DFT results

According to r2SCAN+rVV10 with HSE06 band edges, cubic AlAs (110) with a tetragonal ZnGeAs2 (110) overlayer has a valence offset (film less substrate) of 0.700 eV and a conduction offset (film less substrate) of -0.258 eV.
According to r2SCAN+rVV10 with HSE06 band edges, monoclinic LuNbO4 (010) with a monoclinic Ta2O5 (111) overlayer has a valence offset (film less substrate) of 1.08 eV and a conduction offset (film less substrate) of 0.56 eV.
At the r2SCAN+rVV10 with HSE06 band edges level, tetragonal ZnAl2Se4 (100) with a cubic AlAs (100) overlayer shows a valence offset (film less substrate) of 0.68 eV and a conduction offset (film less substrate) of -0.57 eV.
At the r2SCAN+rVV10 with HSE06 band edges level, R-3m NaRhO2(0001) on I4/mmm Ba4As2O(001) shows a valence offset (film less substrate) of -0.62 eV and a conduction offset (film less substrate) of 1.49 eV.
According to r2SCAN+rVV10 with HSE06 band edges, Fm-3m KF(100) on I-42d CuInS2(101), fit 2 has a valence offset (film less substrate) of -3.20 eV and a conduction offset (film less substrate) of 4.01 eV.
At the r2SCAN+rVV10 with HSE06 band edges level, Fm-3m NaH(100) on P42/mnm SnO2(110), fit 2 shows a valence offset (film less substrate) of 2.18 eV and a conduction offset (film less substrate) of 4.22 eV.
According to r2SCAN+rVV10 with HSE06 band edges, hexagonal CdSe (0001)A with a cubic SrCl2 (111) overlayer, fit 2 has a valence offset (film less substrate) of -2.46 eV and a conduction offset (film less substrate) of 2.73 eV.
According to r2SCAN+rVV10 with HSE06 band edges, Ia-3 La2O3(110) on P-43m Cu3TaSe4(110) has a valence offset (film less substrate) of -1.18 eV and a conduction offset (film less substrate) of 1.34 eV.
According to r2SCAN+rVV10 with HSE06 band edges, P63/mmc WSe2(0001) on P-6m2 GaSe(0001) has a valence offset (film less substrate) of 0.39 eV and a conduction offset (film less substrate) of 0.03 eV.
According to r2SCAN+rVV10 with HSE06 band edges, tetragonal AlInAs2 (100) [zincblende (110)] with a cubic VFeSb (110) overlayer has a valence offset (film less substrate) of 0.39 eV and a conduction offset (film less substrate) of 0.44 eV.
According to r2SCAN+rVV10 with HSE06 band edges, orthorhombic CaTiO3 (010) with an orthorhombic Sr2Ge (001) overlayer has a valence offset (film less substrate) of 3.59 eV and a conduction offset (film less substrate) of 0.443 eV.
According to HSE, F-43m ZnSe(110) on P-4m2 InGaP2(100) [zincblende (110)] (remark: not checked against measurements) has a valence offset (film less substrate) of -0.59 eV and a conduction offset (film less substrate) of -0.04 eV.